We ran HSE06 on tetragonal NiSb<sub>2</sub>O<sub>4</sub> (P4<sub>2</sub>/mbc) and found that its calculated band gap E<sub>g</sub> is 3.01 eV.